Calculated properties

Formula, Space group, System, Theory, Result
Na2Mo3Te3O16, #5, "(100) facet, atoms: as cut, against: water", band alignment in G0W0 (on r2SCAN's bands), surface G₀W₀ ionisation potential (IP) 8.53 eV; surface electron affinity from one-shot GW 4.31 eV; conduction-band margin for H₂ generation at pH 7 from one-shot GW -0.28 eV; OER overpotential χ(O₂) supplied by the G₀W₀ valence band edge at pH 7 3.28 eV; minimum band-edge margin for straddling the water redox potentials at neutral pH at the G₀W₀ level -0.28 eV
Cs4Li3AlAs2Te2, #49, (010) facet, band alignment in G0W0 (on r2SCAN's bands), "surface G₀W₀ ionisation potential (IP) 2.61 eV; EA (G0W0, most stable surface) -0.24 eV"